First-principles data

## In2Sn3Br8 (C2/m)
r2SCAN+rVV10 shifted to the HSE06 gap results
zero-frequency electronic refractive index: 2.35
optical dielectric constant: 5.51
RI at 589 nm: 2.61
long-wavelength birefringence: 0.164
refractive-index anisotropy at 589 nm: 0.246
E$_{onset}$ (direct absorption, α = 1/μm): 2.30 eV

## ZrMoVN3 (Imm2)
PBEsol results
formation energy per atom: -0.9 eV atom⁻¹

## L10 iron platinum (P4/mmm), +3% uniaxial deformation along [100], cell otherwise fixed
r2SCAN+rVV10 results
theoretical electronic band gap: 0.0 eV

## hexagonal YPo (P6$_3$/mmc)
r2SCAN results
crystallographic density D$_x$: 7.738 g/cm3
⟨d$_{NN}$⟩: 3.189 Å
unit-cell edge length a: 4.277 Å
lattice parameter c: 8.069 Å
mean bond length between the Y site and its 6 nearest neighbours: 3.189 Å

## monoclinic Na$_2$LaBiS$_4$ (P2/m), uniaxially strained by +0.5% along [100]
HSE06 results
theoretical lowest direct band-gap energy E$_{dir}$: 2.872 eV

## Ag(NH3)I (P21/m)
HSE06 results
theoretical lowest direct bandgap: 3.24 eV
theoretical E$_{gap}$ with SO coupling: 3.09 eV
theoretical direct band gap with SOC: 3.20 eV

## orthorhombic Gd$_2$Co$_2$Al (Immm)
r2SCAN results
elastic constant C$_{44}$: 24.3 GPa
elastic constant C$_{55}$: 35.0 GPa
elastic constant C$_{66}$: 39.1 GPa

## Fe2Mo3O12 (P-1)
r2SCAN+U results
magnetic moment per atom: 0.0 μB/atom

## Tl(0001) deposited on Y$_2$SiO$_5$(001)
r2SCAN+rVV10 results
interfacial distance: 2.54 Å

## (001)-oriented T-lanthanum cuprate surface (I4/mmm), terminated by O over La
r2SCAN results
E − E$_{VBM}$ of occupied surface states: 0.29 eV
scalar surface stress ½ Tr f (positive if tensile): 4.2 N/m

## trigonal Te$_2$Se (P-3m1)
r2SCAN+rVV10 results
mean Bader charge on tellurium atoms: 0.23 e
mean Bader charge on selenium atoms: -0.45 e

## CaMg2H6 (P4/mmm)
HSE06 results
theoretical lowest direct bandgap: 3.42 eV

## Zr3S3Se2Te (P3m1)
optB88-vdW results
theoretical electronic band gap: 0.0 eV

## rhombohedral Zn$_2$Fe$_3$CrO$_8$ (R-3m)
r2SCAN+U results
magnetization: 0.94 T

## (001)-oriented triclinic CuZn$_2$P$_2$O$_8$ surface (P-1), slab thickness = 18.4 Å
BEEF-vdW results
surface EA: 6.6 eV

## CrSbO2F6 (P-1)
r2SCAN+U+rVV10 results
energy above the ground-state hull: 134 meV per atom
crystallographic density D$_x$: 4.22 g/cm3
formation energy with SOC: -2.165 eV atom⁻¹

## hexagonal BaAgSn (P-6m2)
LDA results
cell volume per atom: 29 Å3/atom

## tetragonal WCu$_2$ (I4/mmm)
r2SCAN results
remark: without LO-TO splitting
maximum zone-center phonon frequency (no LO-TO splitting): 238 1/cm

## Ta6RuGa (Pm-3)
r2SCAN results
remark: metallic, and in good metals electrons carry most of the heat
Pugh ratio (K/G): 2.14
longitudinal wave speed c$_L$: 4.81 km/s
transverse sound velocity: 2.58 km/s
mean acoustic wave velocity: 2.88 km/s
Debye temperature θ$_D$: 334 K
theoretical minimum κ$_L$: 0.84 W m-1 K-1

## trigonal AgScSe$_2$ (P-3m1), strontium at the silver position
r2SCAN with HSE06 band edges results
donor level (+1/0) above E$_v$: 1.50 eV
donor level (+1/0) below E$_c$: 0.02 eV

## triclinic CdP$_{15}$ (P-1)
r2SCAN+rVV10 results
Cd 4d projected DOS at the Fermi level (states/eV per Cd atom): 0.006
P 3p projected DOS at the Fermi level (states/eV per P atom): 0.22

## orthorhombic Ba$_3$CaO$_4$ (Amm2)
r2SCAN results
band gap pressure coefficient: -42.2 meV/GPa
theoretical volume deformation potential of the band gap a$_V$: 2.94 eV
theoretical direct band gap deformation potential ∂E$_g$,dir/∂ln V: 2.94 eV
bulk modulus: 69.5 GPa

## Ba2CuGeSi2 (Fmmm), (012) surface
r2SCAN results
surface energy γ: 0.7 J/m²

## trigonal titanium dibromide (P-3m1)
r2SCAN+U+rVV10 results
average spin moment per Ti atom including induced moments: 2 μB